First-principles data

Crystal	Space group	Theory	Result
Cs3Au2I	C2/c	DFT-r2SCAN	cell volume V 1249 Å³; number of formula units Z 4
SnWO5	Pmn2_1	DFT-PBE	cell volume V (Z = 2) 203.0 Å³
TiVTaS6	P3m1	rVV10	cell volume V 172.2 Å³; number of formula units Z 1; volume per atom 19.14 Å³
MnZrO3	R3c	PBE+U	cell volume V (hexagonal axes) 375.7 Å³; number of formula units Z 6
HfW2S6	P-31m	rVV10	cell volume V (9 atoms) 176.8 Å³; volume per atom 19.65 Å³
CsCl-type AgLi	Pm-3m	DFT-PBE	cell volume V 32.27 Å³; number of atoms in the cell 2; volume per atom 16.14 Å³
Hf3Zr4Sc5Co2Bi4	Amm2	MACE-MPA-0 (machine-learned potential)	cell volume V 790.5 Å³; number of atoms in the cell 36; volume per atom 21.96 Å³
TaW2N3	R32	DFT-PBEsol	cell volume V (hexagonal axes) 184.3 Å³; number of formula units Z 3